crystal; symmetry; case; theory; lattice contribution to the thermal conductivity parallel to a [W/m·K]; κ_L,b [W/m·K]; lattice thermal conductivity along [001] [W/m·K]
monoclinic LiNi₂P₃O₁₀; P2₁/m; at 300 kelvin; r²SCAN+U; 5.9; 4.6; 6.1